We ran r²SCAN+rVV10 on C6H3CsN2O6 (P-1) and found that its shear modulus is 8.2 GPa, its Young's modulus is 21.7 GPa, its Poisson ratio is 0.33, its density is 2.67 g/cm³, its hydrostatic bulk modulus is 17.6 GPa and its universal anisotropy index is 7.3. We ran r2SCAN on Au3Sb (Cmcm) and found that its interband ε2 (3 eV) is 13 and its interband ε2 (5 eV) is 5.5. We ran r2SCAN on Rb3SbBr6 (Fm-3m) (at 3 GPa) and found that its volume is 37 Å³ per atom. When Hf0.7Ti0.3O2/4H-SiC is calculated with r²SCAN with hybrid band edges (remark: a learned potential made the glass), the hole barrier is 1.987 eV. When Hf6FeSi2 (P-62m) is calculated with r2SCAN, the states at Fermi level with spin-orbit coupling is 0.77 per eV per atom and the cohesive energy with spin-orbit coupling is 6.03 eV/atom. When La2NiO4 (I4/mmm) is calculated with PBEsol+U, the strongest infrared line is 250 cm-1, the strongest infrared line's intensity is 2252 km/mol, the total infrared intensity is 5787 km/mol and the highest polar longitudinal frequency is 710 cm-1. We ran r²SCAN+U on a (001)-oriented surface of LiSr2CuGa2Te2O12 (P-1) and found that its surface ionization energy is 1.5 eV. We ran r2SCAN on Er12Re5C15 (P-62m) and found that its elastic constant (C11) is 296 GPa, its elastic constant (C12) is 100 GPa, its elastic constant (C13) is 58.4 GPa, its elastic constant (C33) is 286 GPa and its elastic constant (C44) is 52.5 GPa. When Sc3Ni3Ga (Cmcm) is calculated with r2SCAN, the interband ε2 (0.5 eV) is 85, the interband ε2 (0.75 eV) is 53, the interband ε2 (1 eV) is 38, the interband ε2 (1.25 eV) is 30, the interband ε2 (1.5 eV) is 22 and the interband ε2 (2 eV) is 17. We ran r²SCAN + SOC on electrons in Ag3VSeS3 (R3m) (remark: The undoped crystal's own electrons and holes change the coefficient by 10 μV/K or more up to 10¹⁸ per cm³ at 600 K and up to 10²⁰ at 900 K, and the second set's often at heavier doping and lower temperature too. Those values, of which some even have their sign reversed, hang on the gap, and on giving electrons and holes the same relaxation time. r2SCAN usually makes a gap too narrow. HSE06 gives these bands a gap of 1.67 eV; The electrons are so heavy that they may hop rather than move in bands, which the calculation assumes) and found that its Seebeck coefficient at 900 K (doping 1e+18 per cm³) is 422 μV/K, its Seebeck coefficient at 900 K (doping 1e+19 per cm³) is 156 μV/K, its Seebeck coefficient at 900 K (doping 1e+20 per cm³) is -437 μV/K and its Seebeck coefficient at 900 K (doping 1e+21 per cm³) is -268 μV/K. When Co2Au5Si (Pbam) is calculated with PBEsol, the density of states within about 0.4 eV of the Fermi level is 0.705 states/eV per atom, the spin polarisation near the Fermi level is -47.99 % and the largest spin moment on one atom is 0.969 μB. We ran r²SCAN+rVV10 with HSE06 band edges on F substituting for Te in ordered CdTe0.25Se0.75 (R3m) (in the growth that favours it most) and found that its formation energy with Fermi level in mid gap is 0.46 eV.